First-principles data

KNaPtTe2 in Cmc21 | r2SCAN+rVV10, harmonic | RMS displacement of Te along one axis at 298 K (r2SCAN+rVV10) 0.1206 Å